Q: What does EAM (force field) give for CoFe6 (space group R-3m)?
A: The unit cell volume (hexagonal axes) is 246.3 Å³ and the number of atoms in the cell is 21.

Task: estimate the r2SCAN+U result for TlBaCoF6 (space group F-43m, No. 216).
Answer: unit-cell volume (36 atoms) 544.7 Å³

Q: What does BEEF-vdW give for Ca3Pd12Ag (space group Im-3m, No. 229)?
A: The volume of the conventional unit cell is 566.7 Å³, the number of formula units Z is 2 and the volume per atom is 17.71 Å³.

Task: estimate the SevenNet-l3i5 (machine-learned potential) result for Zr4Ti4CuAg3 (space group I4mm).
Answer: unit cell volume 454.0 Å³ and number of formula units Z 2